First-principles data

Sr4ScO5 (I4/m) was studied in r2SCAN, where its mass density equals 4.32 g/cm3, its decomposition energy ΔE_d (compound minus competing phases) equals 52 meV per atom, its E_coh per atom equals 5.55 eV/atom and its DOS(E_F) equals 0.08 per eV per atom.